{"formula": "Ti4CAs2", "sg": "Pbam", "xc": "DFT (r2SCAN)", "mean Bader charge (Ti) [e]": 1.39, "mean Bader charge (C) [e]": -2.24, "mean Bader charge (As) [e]": -1.65}
{"formula": "Mg₄Sn₅", "sg": "No. 139", "xc": "DFT (r2SCAN)", "mean Bader charge (Mg) [e]": 1.04, "mean Bader charge (Sn) [e]": -0.83}
{"formula": "CoIn₄", "sg": "No. 229", "xc": "DFT (r2SCAN)", "mean Bader charge (Co) [e]": -0.29, "mean Bader charge (In) [e]": 0.07}
{"formula": "Sr2YNbO6", "sg": "C2/m", "xc": "DFT (r2SCAN)", "mean Bader charge (Sr) [e]": 1.62, "mean Bader charge (Y) [e]": 2.21, "mean Bader charge (Nb) [e]": 2.88, "mean Bader charge (O) [e]": -1.39}
{"formula": "HfFePt₂", "sg": "No. 123", "xc": "DFT (r2SCAN)", "mean Bader charge (Hf) [e]": 1.82, "mean Bader charge (Fe) [e]": 0.32, "mean Bader charge (Pt) [e]": -1.07}
{"formula": "SiOF2", "sg": "Pbcm", "xc": "r2SCAN+rVV10", "mean Bader charge (Si) [e]": 3.39, "mean Bader charge (O) [e]": -1.66, "mean Bader charge (F) [e]": -0.86}
{"formula": "W₃Co₂₀B₆", "sg": "No. 225", "xc": "DFT (r2SCAN)", "mean Bader charge (W) [e]": 0.86, "mean Bader charge (Co) [e]": 0.00, "mean Bader charge (B) [e]": -0.44}
{"formula": "SrHg₂F₈", "sg": "No. 97", "xc": "DFT (r2SCAN)", "mean Bader charge (Sr) [e]": 1.75, "mean Bader charge (Hg) [e]": 1.62, "mean Bader charge (F) [e]": -0.62}
{"formula": "C₆H₄ClNO₃", "sg": "No. 14", "xc": "r2SCAN+rVV10", "mean Bader charge (C) [e]": 0.62, "mean Bader charge (H) [e]": 0.37, "mean Bader charge (O) [e]": -1.24, "mean Bader charge (N) [e]": -1.33, "mean Bader charge (Cl) [e]": -0.21}
{"formula": "ScMgAl", "sg": "No. 194", "xc": "DFT (r2SCAN)", "mean Bader charge (Sc) [e]": 1.27, "mean Bader charge (Mg) [e]": 1.42, "mean Bader charge (Al) [e]": -2.68}
{"formula": "C₁₀H₈Br₂Cl₂CuN₂", "sg": "No. 14", "xc": "r2SCAN+rVV10", "mean Bader charge (N) [e]": -1.31, "mean Bader charge (H) [e]": 0.12, "mean Bader charge (Cu) [e]": 1.06, "mean Bader charge (C) [e]": 0.20, "mean Bader charge (Br) [e]": -0.05, "mean Bader charge (Cl) [e]": -0.65}
{"formula": "BaGdCuTe₃", "sg": "No. 63", "xc": "r2SCAN+rVV10", "mean Bader charge (Ba) [e]": 1.41, "mean Bader charge (Gd) [e]": 1.74, "mean Bader charge (Cu) [e]": 0.16, "mean Bader charge (Te) [e]": -1.10}
{"formula": "Cs3SrGe2Cl9", "sg": "P-3m1", "xc": "r2SCAN+rVV10", "mean Bader charge (Cs) [e]": 0.89, "mean Bader charge (Sr) [e]": 1.59, "mean Bader charge (Ge) [e]": 1.20, "mean Bader charge (Cl) [e]": -0.74}
{"formula": "Sr₃Se₂S", "sg": "No. 164", "xc": "r2SCAN+rVV10", "mean Bader charge (Sr) [e]": 1.51, "mean Bader charge (Se) [e]": -1.50, "mean Bader charge (S) [e]": -1.53}
{"formula": "At₂Br", "sg": "No. 5", "xc": "r2SCAN+rVV10", "mean Bader charge (At) [e]": 0.18, "mean Bader charge (Br) [e]": -0.36}
{"formula": "La₃ScSe₆", "sg": "No. 58", "xc": "r2SCAN+rVV10", "mean Bader charge (La) [e]": 1.84, "mean Bader charge (Sc) [e]": 1.81, "mean Bader charge (Se) [e]": -1.22}
{"formula": "TiPtBi", "sg": "R-3m", "xc": "r2SCAN+rVV10", "mean Bader charge (Ti) [e]": 1.57, "mean Bader charge (Pt) [e]": -1.64, "mean Bader charge (Bi) [e]": 0.07}
{"formula": "Na₃SbS₃", "sg": "No. 198", "xc": "DFT (r2SCAN)", "mean Bader charge (Na) [e]": 0.86, "mean Bader charge (Sb) [e]": 1.11, "mean Bader charge (S) [e]": -1.23}
{"formula": "Sc₂Fe₂Ga₂C", "sg": "No. 12", "xc": "DFT (r2SCAN)", "mean Bader charge (Sc) [e]": 1.62, "mean Bader charge (Fe) [e]": 0.06, "mean Bader charge (Ga) [e]": -0.79, "mean Bader charge (C) [e]": -1.77}
{"formula": "CsAcNb₂O₇", "sg": "No. 123", "xc": "DFT (r2SCAN)", "mean Bader charge (Cs) [e]": 0.90, "mean Bader charge (Ac) [e]": 2.31, "mean Bader charge (Nb) [e]": 2.83, "mean Bader charge (O) [e]": -1.27}
{"formula": "YMgInCl6", "sg": "P-31c", "xc": "r2SCAN+rVV10", "mean Bader charge (Y) [e]": 2.18, "mean Bader charge (Mg) [e]": 1.74, "mean Bader charge (In) [e]": 0.85, "mean Bader charge (Cl) [e]": -0.80}
{"formula": "Cs₂LiPS₄", "sg": "No. 70", "xc": "r2SCAN+rVV10", "mean Bader charge (Cs) [e]": 0.83, "mean Bader charge (Li) [e]": 0.87, "mean Bader charge (P) [e]": 1.56, "mean Bader charge (S) [e]": -1.03}
{"formula": "Ba2AlZrS5", "sg": "Cmc21", "xc": "r2SCAN+rVV10", "mean Bader charge (Ba) [e]": 1.46, "mean Bader charge (Al) [e]": 2.33, "mean Bader charge (Zr) [e]": 1.95, "mean Bader charge (S) [e]": -1.44}
{"formula": "NbW₁₄Mo", "sg": "No. 65", "xc": "DFT (r2SCAN)", "mean Bader charge (Nb) [e]": 0.82, "mean Bader charge (W) [e]": -0.07, "mean Bader charge (Mo) [e]": 0.10}